Simulation summary

Q: What does DFT-r2SCAN give for B2 PdAl (space group Pm-3m, No. 221)?
A: The unit cell volume (2 atoms) is 28.42 Å³ and the volume per atom is 14.21 Å³.

Q: What does PET-OMat-S+D3(BJ) (machine-learned potential) give for Cd2SnGeP4 (space group Aem2, No. 39)?
A: The unit cell volume is 761.5 Å³, the number of formula units Z is 4 and the volume per atom is 23.80 Å³.

Q: What does revPBE give for ZrSiC2 (space group P6_3mc, No. 186)?
A: The unit cell volume (8 atoms) is 109.4 Å³.

Q: What does DFT-PBE give for ScAlO3 (space group R3c, No. 161)?
A: The unit cell volume (hexagonal axes) is 302.7 Å³ and the number of formula units Z is 6.

Q: What does r²SCAN+rVV10 give for Hf3S2Se2Te2 (space group P3m1, No. 156)?
A: The unit cell volume (Z = 1) is 234.4 Å³.

Task: estimate the HISS result for K2Li2HfTe4 (space group C2/m, No. 12).
Answer: unit cell volume (Z = 2) 542.3 Å³

Q: What does DFT (LDA) give for Mg2AgGaTe4 (space group I-42m, No. 121)?
A: The unit cell volume is 489.5 Å³ and the number of atoms in the cell is 16.

Task: estimate the SCAN result for MnSn2 (space group I4/mcm, No. 140).
Answer: unit cell volume 249.5 Å³ and number of atoms in the cell 12

Task: estimate the DFT (LDA) result for CsCl-type PdMg (space group Pm-3m, No. 221).
Answer: unit cell volume (Z = 1) 29.82 Å³ and volume per atom 14.91 Å³

Task: estimate the PBE+D3(BJ) result for NbS2 (space group P-3m1).
Answer: unit cell volume 54.59 Å³ and number of atoms in the cell 3

Task: estimate the DFT (LDA) result for TaC (space group Cmcm).
Answer: unit cell volume (8 atoms) 93.68 Å³

Task: estimate the DFT-PBEsol result for Ca4Ag3Ge (space group R-3m, No. 166).
Answer: unit cell volume (hexagonal axes, 24 atoms) 569.6 Å³

Task: estimate the DFT-PBEsol result for β-SbO2 (space group C2/c, No. 15).
Answer: unit cell volume 307.3 Å³ and number of atoms in the cell 24

Q: What does r²SCAN+U give for NiAu2GeO4 (space group P2/m, No. 10)?
A: The unit cell volume is 95.36 Å³ and the number of formula units Z is 1.

Task: estimate the MACE-MPA-0 (machine-learned potential) result for Pt7Al3 (space group C2/m, No. 12).
Answer: unit cell volume 299.9 Å³, number of atoms in the cell 20 and volume per atom 15.00 Å³

Task: estimate the MACE-MPA-0 (machine-learned potential) result for MoAl (space group Pmma, No. 51).
Answer: unit cell volume (Z = 2) 60.42 Å³

Task: estimate the DFT-PBEsol result for BeHg3Te2S2 (space group Amm2, No. 38).
Answer: unit cell volume 424.6 Å³, number of formula units Z 2 and volume per atom 26.54 Å³

Q: What does CHGNet 0.3.0 (machine-learned potential) give for α-Zr (space group P6_3/mmc, No. 194)?
A: The unit cell volume is 46.91 Å³, the number of atoms in the cell is 2 and the volume per atom is 23.45 Å³.

Task: estimate the DFT-r2SCAN result for U3N5 (space group P6_3/mmc, No. 194).
Answer: unit cell volume 213.3 Å³, number of formula units Z 2 and volume per atom 13.33 Å³

Task: estimate the HISS result for BaZnSn (space group C2/m).
Answer: unit cell volume (Z = 4) 348.4 Å³

Task: estimate the HISS result for Hf2Ti4PdSb (space group Pm, No. 6).
Answer: unit cell volume (8 atoms) 144.5 Å³

Q: What does DFT-r2SCAN give for Ca3In2O4 (space group P-3m1)?
A: The unit cell volume (9 atoms) is 148.2 Å³.

Task: estimate the SevenNet-l3i5 (machine-learned potential) result for Al2PTaO8 (space group Cmmm).
Answer: unit cell volume 225.1 Å³ and number of formula units Z 2

Q: What does DFT-r2SCAN give for Rb4Ta3NbO12 (space group Im-3m, No. 229)?
A: The unit cell volume is 527.2 Å³ and the number of atoms in the cell is 40.